At the PBEsol level, BaIrZn3 (space group I4mm) shows a cell volume of 209.7 Å³, a number of formula units Z of 2 and a volume per atom of 20.97 Å³. At the r2SCAN level, Ge₃HfO₈ (space group C2/m) shows a unit cell volume (Z = 2) of 242.2 Å³.